Within DFT (LDA), hafnium tetrachloride (HfCl<sub>4</sub>) (P2/c, monoclinic) is found to have a unit cell volume (10 atoms) of 241.2 Å³ and a volume per atom of 24.12 Å³. Within vdW-DF3-opt2, vanadyl molybdate (VMoO<sub>5</sub>) (P4/n, tetragonal) is found to have a volume of the conventional unit cell of 186.9 Å³, a number of atoms in the cell of 14 and a volume per atom of 13.35 Å³. Ge2 La1 Ni2 (I4/mmm, tetragonal) was studied in DFT-PBEsol, where its unit cell volume equals 168.8 Å³, its number of atoms in the cell equals 10 and its volume per atom equals 16.88 Å³. S4 W1 (Cm, monoclinic) was studied in r2SCAN+rVV10, where its volume of the unit cell equals 621.6 Å³ and its number of atoms in the cell equals 30. In5 N2 P3 (R3m, rhombohedral) was studied in DFT-PBEsol, where its cell volume (hexagonal axes, Z = 3) equals 634.2 Å³ and its volume per atom equals 21.14 Å³. hafnium oxide (HfO<sub>2</sub>) (P3<sub>2</sub>21, trigonal) was studied in DFT-PBEsol (remark: doubtful), where its unit cell volume (Z = 3) equals 218.4 Å³. Sr2HfZrO6 (P4/m) was studied in SevenNet-l3i5 (machine-learned potential), where its unit cell volume equals 141.9 Å³ and its number of formula units Z equals 1. Within BEEF-vdW, Ta4 Zr1 (P-1, triclinic) is found to have a cell volume V of 96.26 Å³ and a number of atoms in the cell of 5. B1 sodium chloride was studied in DFT-PBEsol, where its volume of the unit cell equals 175.1 Å³ and its number of atoms in the cell equals 8. Within B3LYP, Mn1 Ni1 (P4/mmm, tetragonal) is found to have a cell volume V (2 atoms) of 26.72 Å³. hafnium pentatelluride (HfTe<sub>5</sub>) (Cmcm, orthorhombic) was studied in r2SCAN+D4, where its cell volume equals 819.4 Å³, its number of formula units Z equals 4 and its volume per atom equals 34.14 Å³. ScHf2Co (Cmcm) was studied in DFT (r2SCAN), where its unit-cell volume (16 atoms) equals 313.3 Å³. Within PET-OMat-S (machine-learned potential), Sr2CaMgCu4As4 (C2/m) is found to have a cell volume V of 493.8 Å³, a number of atoms in the cell of 24 and a volume per atom of 20.58 Å³. In1 S2 Sc1 Se1 (P2/m, monoclinic) was studied in PET-OMat-S (machine-learned potential), where its volume of the unit cell equals 118.6 Å³ and its number of formula units Z equals 1. Sb4 Te3 (R-3m, rhombohedral) was studied in r2SCAN+rVV10, where its volume of the unit cell (hexagonal axes) equals 676.4 Å³ and its number of formula units Z equals 3. ordered SrBiI<sub>0.5</sub>Br<sub>0.5</sub> (P4/nmm, tetragonal) was studied in rev-vdW-DF2, where its volume of the unit cell (12 atoms) equals 403.9 Å³. Within AM05, lead indium niobate (Pb<sub>2</sub>InNbO<sub>6</sub>) (P4/mmm, tetragonal) is found to have a unit cell volume (10 atoms) of 137.7 Å³. Within DFT-PBEsol, N2 Ta1 Zr1 (P-62m, hexagonal) is found to have a cell volume of 135.4 Å³, a number of atoms in the cell of 12 and a volume per atom of 11.29 Å³. Within SevenNet-l3i5 (machine-learned potential), Nb1 Ti2 (Fd-3m, cubic) is found to have a unit cell volume of 423.0 Å³, a number of atoms in the cell of 24 and a volume per atom of 17.63 Å³. Ag5 Al2 Au4 (P2/m, monoclinic) was studied in DFT (r2SCAN), where its unit cell volume (11 atoms) equals 190.5 Å³ and its volume per atom equals 17.32 Å³. Within hybrid DFT (HSE06), Ba4 O9 Pt3 (P1, triclinic) is found to have a volume of the unit cell of 758.4 Å³, a number of atoms in the cell of 48 and a volume per atom of 15.80 Å³. Within DFT (r2SCAN), B4 Ga1 P4 Sb1 (Imm2, orthorhombic) is found to have a conventional cell volume (20 atoms) of 288.0 Å³. Within hybrid DFT (HSE06), ordered Cu<sub>2</sub>ZnSi<sub>0.5</sub>Ge<sub>0.5</sub>S<sub>4</sub> (Amm2, orthorhombic) is found to have a unit-cell volume of 591.6 Å³, a number of atoms in the cell of 32 and a volume per atom of 18.49 Å³. Ga1 Na1 Se1 Te1 (P6<sub>3</sub>mc, hexagonal) was studied in PBE+D3(BJ), where its unit cell volume equals 218.1 Å³ and its number of formula units Z equals 2.